Ba₃Ni₂As₂H₄ (I4/mmm, #139) was studied in r2SCAN, where its intermediate-to-minimum plasma frequency ratio equals 12.3.